compound, space group, functional, result
Nb2Mn3Au, No. 194, r2SCAN, density of states N(E) averaged over approximately EF ± 0.4 eV 0.875 states/eV per atom
Nb2Ta3V, No. 166, r2SCAN, density of states N(E) averaged over approximately EF ± 0.4 eV 1.164 states/eV per atom; highest zone-center phonon frequency of the computed cell 317.3 1/cm; alloy formation enthalpy from the Fd-3m parent compounds NbV2 and NbTa2 1.602 meV/atom